First-principles data

Rb2OSeCl4 in Cmcm, #63 | r2SCAN+rVV10 | electric field gradient Vzz at O 12.7 ×10²¹ V/m² | oxygen electric field gradient (EFG) asymmetry parameter 0.01 | modulus of the oxygen nuclear quadrupole coupling e²Qq/h 7.86 MHz | O NQR frequency ν_NQR (highest line) 2.36 MHz | electric field gradient Vzz at Se -33.6 ×10²¹ V/m² | selenium electric field gradient (EFG) asymmetry parameter 0.03
Hg3USe2F6 in C2/m, #12 | r2SCAN+rVV10 | absolute local spin moment on U including SOC 0.80 μB
Rh-Zn-Pd-Bi compound Rh2ZnPdBi8 in Fmmm, #69 | r2SCAN | a-axis lattice constant 9.529 Å | unit-cell parameter b 9.598 Å | length of lattice vector c 13.67 Å | ρ_calc 10.88 g/cm³ | avg. NN distance rNN 2.910 Å
zirconium titanium nickel silicide (ZrTiNiSi3) in Amm2, #38 | PET-OMat-S (machine-learned potential) | volume 15 A^3/atom
calcium silicon nitride in Pbca, #61 | r2SCAN | strongest IR peak position 688 cm⁻¹ | maximum IR mode intensity 496 km/mol | total IR intensity 4786 km/mol | highest polar LO phonon frequency 1033 cm⁻¹
Y-Ir-In compound YIrIn2 in Cmcm, #63 | r2SCAN | elastic modulus c11 146 GPa | elastic modulus c12 84.2 GPa | elastic modulus c13 101 GPa | elastic modulus c22 142 GPa | elastic modulus c23 81.2 GPa | elastic modulus c33 119 GPa
PdSi3P2 in P1, #1 | HSE06+SOC | undoped conductivity-to-relaxation-time ratio in the third most conductive principal direction at 300 K 0.00048 ×10¹⁸ per Ω m s | undoped conductivity-to-relaxation-time ratio in the third most conductive principal direction at 600 K 0.047 ×10¹⁸ per Ω m s | undoped conductivity-to-relaxation-time ratio in the third most conductive principal direction at 900 K 0.32 ×10¹⁸ per Ω m s
Hf-Zr-Co-Cu compound HfZrCoCu in Amm2, #38 | r2SCAN | antiferromagnetic ordering temperature 183 K | TMF 304 K | θCW 142 K
P42/mnm ZnSb2O6(100) on P41212 TeO2(101) | r2SCAN+rVV10 | W_sep 0.753 J/m^2 | shortest interatomic distance across the interface 1.98 Å | interface dipole (ID) 0.788 eV
MgTiO3(0001) with a PtIn2(111) overlayer | r2SCAN+rVV10 | shortest interatomic distance across the interface 2.42 Å | interface dipole (ID) 1.03 eV
gold chromium sulfide (AuCrS2) in R-3m, #166 | r2SCAN | TMF 122 K | θCW 86 K | total magnon bandwidth W_mag 36 meV | fastest spin-wave speed 3.4 km s⁻¹
CaMg2P2 in P-3m1, at 300 K | r2SCAN | cubic anharmonicity of the forces at classical thermal amplitudes as a percentage of the harmonic term 18 | Γ_4ph as a percentage of Γ_total for heat-carrying phonons 6 | 100 × κC/(κP + κC) 1
CuHgSCl in Pmma, #51 | r2SCAN+rVV10 | ρ_calc 6.23 g/cm³; vs measured: CuHgSCl (orthorhombic): density = 6.16 g/cm³ (298 K, experimental density)
scandium hafnium nitride (ScHf2N3) in C2/m, #12 | r2SCAN+rVV10 | G-modulus 190 GPa | tensile modulus 459 GPa
Tl2Ag2PdO6 in C2/m | r2SCAN | average partial charge on thallium by Bader partitioning 1.55 e | average partial charge on silver by Bader partitioning 0.61 e | average partial charge on palladium by Bader partitioning 1.50 e | average partial charge on oxygen by Bader partitioning -0.97 e
barium gold silicide (BaAuSi) in P-6m2, #187 | r2SCAN | opaque-surface solar absorptance α_sol 45 % | spectral extent of optical hyperbolicity 0.42 eV | average interband dielectric loss factor ε″ over the 800–2500 nm band 17
magnesium hafnium oxide (Mg2HfO4) in Fd-3m, #227, for T = 600 K | r2SCAN | phonon frequency below which 50% of the heat is carried for a grain size of 100 nm 90 cm⁻¹ | phonon frequency below which 90% of the heat is carried for a grain size of 100 nm 309 cm⁻¹
strontium dialuminate in Pmn21, #31, free carriers (electrons) | HSE06+SOC | thermopower at 300 K for a doping level of 1e+18 cm⁻³ -384 uV/K | thermopower at 300 K for a doping level of 1e+19 cm⁻³ -195 uV/K | thermopower at 300 K for a doping level of 1e+20 cm⁻³ -59 uV/K
Mg3Rh3CuZn2 in P-62m | r2SCAN | Rh 4d PDOS at EF (states/eV/Rh atom) 0.41 | Cu 3d PDOS at EF (states/eV/Cu atom) 0.066 | Zn 3d PDOS at EF (states/eV/Zn atom) 0.007
TaWMo4Al2 in R-3m, (11-20) surface, 4.4 Å film | HSE06 | work function 4.5 eV
Ta3AlC2 MAX phase, hole-type charge carriers | r2SCAN+SOC (remark: The undoped crystal's own electrons and holes change the coefficient by 10 μV/K or more up to 10²⁰ per cm³ at 300 K, up to 10²¹ at 600 K and up to 10²¹ at 900 K, and the second set's often at heavier doping and lower temperature too. Those values, of which some even have their sign reversed, hang on the overlap, and on giving electrons and holes the same relaxation time. r2SCAN can close a real gap. HSE06 gives these bands no gap) | thermopower at 300 K for a doping level of 1e+18 cm⁻³ -13 uV/K | thermopower at 300 K for a doping level of 1e+19 cm⁻³ -12 uV/K | thermopower at 300 K for a doping level of 1e+20 cm⁻³ 4 uV/K | thermopower at 300 K for a doping level of 1e+21 cm⁻³ 41 uV/K
Ti-V-Mo compound TiV4Mo3 in P4/mmm, #123 | r2SCAN | average partial charge on titanium by Bader partitioning 0.98 e | average partial charge on vanadium by Bader partitioning 0.45 e | average partial charge on molybdenum by Bader partitioning -0.92 e
half-Heusler MgCuSn | r2SCAN | G-modulus 39 GPa | tensile modulus 100 GPa
Cd4TeSe3 in R3m, #160, free carriers (electrons) | HSE06+SOC | thermopower at 900 K for a doping level of 1e+18 cm⁻³ -333 uV/K | thermopower at 900 K for a doping level of 1e+19 cm⁻³ -178 uV/K | thermopower at 900 K for a doping level of 1e+20 cm⁻³ -62 uV/K
Na4Cd2Si3O10 in C2/c, #15 | r2SCAN | strongest IR peak position 924 cm⁻¹ | maximum IR mode intensity 1825 km/mol | total IR intensity 9889 km/mol | highest polar LO phonon frequency 1071 cm⁻¹
copper palladium selenide (CuPd4Se8) in F-43m, #216 | r2SCAN (remark: metallic, and in good metals electrons carry most of the heat) | bulk/shear modulus ratio 2.78 | compressional wave velocity 3.66 km s⁻¹ | transverse sound velocity 1.81 km s⁻¹ | vm 2.03 km s⁻¹ | Debye temperature (ΘD) 216 K | lower limit of lattice thermal conductivity 0.52 W/mK
Ba-Au compound BaAu2 in P6/mmm, #191, Al at infinite dilution | r2SCAN (remark: it replaces Au) | solution energy at the solubility limit 0.36 eV | solute-induced volume change -2.0 Å³ per solute atom
Bi2TeO6 in P21/c | r2SCAN | G-modulus 21.6 GPa | tensile modulus 52.6 GPa | Poisson's coefficient ν 0.22 | ρ_calc 7.30 g/cm³ | bulk modulus 28.4 GPa | universal anisotropy index A^U 2.6
Hf4CN in I41md, #109 | r2SCAN | number of electrons in occupied 5d states per Hf atom 2.8 | Hf 5d-band center vs. EF (occupied states) -2.26 eV | number of electrons in occupied 2p states per C atom 3.3 | C 2p-band center vs. EF (occupied states) -3.51 eV | number of electrons in occupied 2p states per N atom 4.1 | N 2p-band center vs. EF (occupied states) -5.14 eV
Si3Se4 in Pbam, +0.8% uniaxial strain along [010] | PBEsol (remark: doubtful: it relaxed to a cell whose proportions differ from the given one's by over 8%) | lowest Γ-point phonon frequency excluding acoustic modes (imaginary reported as negative) 44.44 cm⁻¹
Y-Pt-Ga compound YPt2Ga2 in P4/nmm, #129 | r2SCAN | volume 18 A^3/atom
Li3Zn2SbO6 in C2/m, N on O's site, site 8j at 0.23 0.34 0.74 | r2SCAN with HSE06 band edges | zero-phonon line (ZPL) for electron capture at q = 0 2.57 eV